Calculated properties

formula & space group & functional & result \\
\hline
PbHfO$_2$S & P4/mmm, tetragonal & DFT (PBEsol) & unit cell volume 85.32 Å³; number of formula units Z 1; volume per atom 17.06 Å³ \\
AlB2-type NbB$_2$ & P6/mmm, hexagonal & optB88-vdW & unit cell volume 27.98 Å³; number of atoms in the cell 3 \\
LaTe$_3$ & Cmcm, orthorhombic & MS2 & unit cell volume (16 atoms) 513.6 Å³ \\
Ge$_7$C & Pmn2$_1$, orthorhombic & PET-OMAD-S (machine-learned potential) & unit cell volume 315.5 Å³; number of formula units Z 2 \\